[r2SCAN] Ti3Ga7 [C2/m, no. 12]: density of states within about 0.2 eV of the Fermi energy = 0.414 states/eV per atom
[r²SCAN+SOC] Pt4GeTe5 [R-3m, no. 166]: density of states within about 0.2 eV of the Fermi energy = 0.470 states/eV per atom
[r2SCAN] Sr3Li4Si2 [C2/m]: density of states within about 0.2 eV of the Fermi energy = 0.356 states/eV per atom
[optPBE-vdW] AuCu3In [Imma, no. 74], (001)-oriented surface, 12.7 Å thick: density of states within about 0.2 eV of the Fermi energy = 0.289 states/eV per atom